Computed values

DFT (r2SCAN) gives Ag7Zr6F31 (R-3) a field gradient Vzz (Zr) of 8.64 ×10²¹ V/m², a field gradient's asymmetry (Zr) of 0.12, a quadrupole coupling size (Zr) of 36.8 MHz and a highest NQR line (Zr) of 11.0 MHz. DFT (r2SCAN) gives orthorhombic CaMgPtGa₂ (Imm2, no. 44) a field gradient Vzz (Ca) of 2.70 ×10²¹ V/m², a field gradient's asymmetry (Ca) of 0.16, a quadrupole coupling size (Ca) of 2.66 MHz, a highest NQR line (Ca) of 0.569 MHz, a field gradient Vzz (Mg) of 1.03 ×10²¹ V/m² and a field gradient's asymmetry (Mg) of 0.65. r2SCAN+U gives CuCd(AsO4)(OH) (Pnma) a field gradient Vzz (Cu) of -16.4 ×10²¹ V/m², a field gradient's asymmetry (Cu) of 1, a quadrupole coupling size (Cu) of 87.1 MHz, a highest NQR line (Cu) of 50.3 MHz, a field gradient Vzz (Cd) of -11.6 ×10²¹ V/m² and a field gradient's asymmetry (Cd) of 0.69. r2SCAN+U predicts that tetragonal Ag₃NpF₈ (I4/mmm, no. 139) has a field gradient Vzz (F) of 2.81 ×10²¹ V/m² and a field gradient's asymmetry (F) of 0.03. DFT (r2SCAN) predicts that orthorhombic CsCaScF₆ (Imma, no. 74) has a field gradient Vzz (Cs) of -1.54 ×10²¹ V/m², a field gradient's asymmetry (Cs) of 0.14, a quadrupole coupling size (Cs) of 0.128 MHz, a highest NQR line (Cs) of 0.027 MHz, a field gradient Vzz (Ca) of 2.77 ×10²¹ V/m² and a field gradient's asymmetry (Ca) of 0.61. r2SCAN+rVV10 predicts that Rb2NaInSb2 (Ibam) has a field gradient Vzz (Rb) of -2.16 ×10²¹ V/m², a field gradient's asymmetry (Rb) of 0.16, a quadrupole coupling size (Rb) of 6.96 MHz, a highest NQR line (Rb) of 3.50 MHz, a field gradient Vzz (Na) of 0.61 ×10²¹ V/m² and a field gradient's asymmetry (Na) of 0.25. DFT (r2SCAN) gives SrIn4 (C2/m) a field gradient Vzz (Sr) of 1.12 ×10²¹ V/m², a field gradient's asymmetry (Sr) of 0.71, a quadrupole coupling size (Sr) of 8.25 MHz and a highest NQR line (Sr) of 1.32 MHz. DFT (r2SCAN) predicts that Ni4Zn8In (I4/mmm) has a field gradient Vzz (Ni) of -2.82 ×10²¹ V/m², a field gradient's asymmetry (Ni) of 0.49, a quadrupole coupling size (Ni) of 11.1 MHz, a highest NQR line (Ni) of 5.75 MHz, a field gradient Vzz (In) of 4.42 ×10²¹ V/m² and a field gradient's asymmetry (In) of 0.00. DFT (r2SCAN) gives tetragonal LaMgZnGe₂ (I4̄m2, no. 119) a field gradient Vzz (Ge) of 11.4 ×10²¹ V/m², a field gradient's asymmetry (Ge) of 0.89, a quadrupole coupling size (Ge) of 54.0 MHz and a highest NQR line (Ge) of 8.40 MHz. r2SCAN+rVV10 predicts that SiTe (Cm) has a field gradient Vzz (Te) of -58.4 ×10²¹ V/m² and a field gradient's asymmetry (Te) of 0.11. r2SCAN+U+rVV10 predicts that triclinic RbBiCuBr₆ (P1, no. 1) has a field gradient Vzz (Rb) of -1.16 ×10²¹ V/m², a field gradient's asymmetry (Rb) of 0.70, a quadrupole coupling size (Rb) of 3.73 MHz, a highest NQR line (Rb) of 2.01 MHz, a field gradient Vzz (Bi) of -16.2 ×10²¹ V/m² and a field gradient's asymmetry (Bi) of 0.98. r2SCAN+rVV10 predicts that hexagonal lithium iodide (LiI) (P6₃/mmc, no. 194) has a field gradient Vzz (Li) of 0.00 ×10²¹ V/m², a field gradient Vzz (I) of 0.29 ×10²¹ V/m², a field gradient's asymmetry (I) of 0.00, a quadrupole coupling size (I) of 4.75 MHz and a highest NQR line (I) of 1.43 MHz. DFT (r2SCAN) predicts that orthorhombic Mn₅PdPt₆ (Immm, no. 71) has a field gradient Vzz (Pd) of -2.46 ×10²¹ V/m², a field gradient's asymmetry (Pd) of 0.12, a quadrupole coupling size (Pd) of 39.2 MHz and a highest NQR line (Pd) of 11.7 MHz. DFT (r2SCAN) predicts that monoclinic Ca₃Cu₂Si₄ (C2/m, no. 12) has a field gradient Vzz (Cu) of 5.36 ×10²¹ V/m², a field gradient's asymmetry (Cu) of 0.41, a quadrupole coupling size (Cu) of 28.5 MHz and a highest NQR line (Cu) of 14.7 MHz. DFT (r2SCAN) gives rhombohedral SrCaLa₂In₄ (R3̄m, no. 166) a field gradient Vzz (Sr) of -0.29 ×10²¹ V/m², a field gradient's asymmetry (Sr) of 0.00, a quadrupole coupling size (Sr) of 2.11 MHz, a highest NQR line (Sr) of 0.352 MHz, a field gradient Vzz (Ca) of 0.09 ×10²¹ V/m² and a field gradient's asymmetry (Ca) of 0.00. r2SCAN+rVV10 predicts that AgSn3Te4 (P2/c) has a field gradient Vzz (Ag) of 0.23 ×10²¹ V/m² and a field gradient's asymmetry (Ag) of 0.18.